Simulation summary

- Se₂Te (Cmmm): r²SCAN+rVV10 tellurium electric field gradient (Vzz) -114 ×10²¹ V/m², quadrupole asymmetry parameter for tellurium 0.03, selenium electric field gradient (Vzz) 33.3 ×10²¹ V/m², quadrupole asymmetry parameter for selenium 0.20
- CrHgO₆Te (C2/c): r²SCAN shifted to the HSE06 gap refractive index (589 nm, 22° from c) 2.07, refractive index n at 23° from [010] (λ = 589 nm) 2.21, refractive index n at 35° from [100] (λ = 589 nm) 2.23
- TaNi2 (I4/mmm), neutral Ni vacancy, Ni-rich: r2SCAN formation energy E_f 1.93 eV
- CuGa₂LaZn (I4̄m2), (100) surface plane, t_film = 8.5 Å: HSE06 E_vac − EF 3.56 eV
- Co₂LaSi₄ (Pnma): r2SCAN avg. Im ε_inter for λ from 800 to 2500 nm 23
- Al₄AuBa₂Zn₃ (P4̄m2): r2SCAN Fermi-level DOS including spin-orbit effects 0.47 per eV per atom
- S₂Sn (Fd3̄m): optPBE-vdW frequency of the lowest Γ-point optical mode (negative values denote imaginary frequencies) 60.42 1/cm
- I₆TeTl₂ (P2₁/c): r²SCAN+rVV10 electron band mass 0.90 m_e
- Ag₃AuInSn (P3m1): HSE06 N(E) within ~0.2 eV of EF 0.273 states/eV per atom
- Fe2CoNi3 (Cmmm): r²SCAN with spin–orbit coupling Co orbital magnetic moment (spin quantization axis along a) 0.069 μB, Co orbital moment for magnetization along the b axis 0.068 μB
- Fe₄In₅MnO₁₅ (Cmcm): r²SCAN+U shear modulus 74 GPa, Young's modulus E 197 GPa
- LiZnAlF6 (P-31c): r²SCAN with spin–orbit coupling SOC-corrected r2SCAN band gap 6.66 eV
- CuGaO₈W₂ (C2/c): r²SCAN shifted to the HSE06 gap computed onset energy in excess of the band gap Eg 0.15 eV, direct-transition absorption onset at α = 10 × 10⁴ cm⁻¹ 1.97 eV, absorption coefficient at 589 nm from direct transitions 15 per μm, ideal solar cell efficiency η (thickness L = 0.5 μm, direct absorption) 22.4 %
- BaO₆TaV (P3), free carriers (electrons): r²SCAN with spin–orbit coupling (remark: The electrons are so heavy that they may hop rather than move in bands, which the calculation assumes) Seebeck coefficient S at T = 300 K and doping concentration 1e+18 cm⁻³ -787 uV/K, Seebeck coefficient S at T = 300 K and doping concentration 1e+19 cm⁻³ -589 uV/K, Seebeck coefficient S at T = 300 K and doping concentration 1e+20 cm⁻³ -391 uV/K, Seebeck coefficient S at T = 300 K and doping concentration 1e+21 cm⁻³ -196 uV/K
- HfCuGe (P63/mmc): r2SCAN density of states at the Fermi energy 0.31 per eV per atom
- RbBS3 (P21/c), at 600 K: r2SCAN median vg (heat carriers, lowest-κ direction) 1.3 km/s, τ_median of heat carriers along the axis of smallest κ 3.2 ps